crystal, space group, functional, result
monoclinic HfO2 (hafnium oxide), #12, MACE-MPA-0+D3(BJ) (machine-learned potential), unit cell volume 260.5 Å³; number of formula units Z 6
monoclinic LaY3LuP5, #8, PBEsol, unit cell volume 451.8 Å³; number of formula units Z 2; volume per atom 22.59 Å³
gray tin (tin), -, PET-MAD-S 1.6 (machine-learned potential), conventional cell volume (8 atoms) 285.0 Å³
LaIrP, P63/mmc, TM, conventional cell volume 122.0 Å³; number of formula units Z 2; volume per atom 20.33 Å³
tetragonal CoNiSi4, #123, GFN1-xTB (tight binding), cell volume (Z = 1) 85.02 Å³; volume per atom 14.17 Å³
tetragonal MgZnO2, #123, r2SCAN, unit cell volume (4 atoms) 38.09 Å³; volume per atom 9.523 Å³
monoclinic TlCr5Se8, #12, r2SCAN0, unit cell volume (28 atoms) 610.4 Å³; volume per atom 21.80 Å³
fluorite-type CoSi2, Fm-3m, LDA, unit cell volume (12 atoms) 147.7 Å³; volume per atom 12.30 Å³
Li7Fe9O16, P1, r2SCAN+U, conventional cell volume (32 atoms) 359.4 Å³
tetragonal UCdBi2, #123, r2SCAN+rVV10, unit cell volume 108.5 Å³; number of atoms in the cell 4
MoCl3, Pmmn, r2SCAN, unit cell volume 427.8 Å³; number of formula units Z 4
rhombohedral TaWMn4AlSn, #160, r2SCAN+rVV10, cell volume V (hexagonal axes) 363.6 Å³; number of formula units Z 3